{"formula": "Bi2Te2S/InSe vdW heterojunction", "xc": "r2SCAN+rVV10", "binding energy between the layers [meV Å⁻²]": 12.7, "d_int [Å]": 3.53, "interface dipole energy [eV]": -0.0394}
{"formula": "PtSTe/W0.75Mo0.25S2 vdW heterojunction", "xc": "r2SCAN+rVV10", "binding energy between the layers [meV Å⁻²]": 16.12, "d_int [Å]": 3.657, "interface dipole energy [eV]": -0.096}